Simulation summary

When delafossite copper indium oxide in R-3m is calculated with PBEsol, the cell volume (hexagonal axes, 12 atoms) is 163.6 Å³.
We ran r2SCAN on trigonal Rh₂GaSn₂ in P-3m1 and found that its cell volume (5 atoms) is 90.20 Å³.
When Cu2PdPtO4 in Pnnm is calculated with r2SCAN, the cell volume V (Z = 2) is 186.9 Å³.
When orthorhombic Ba₃Zn₂O₅ in Cmce is calculated with r2SCAN, the cell volume is 1399 Å³ and the number of atoms in the cell is 80.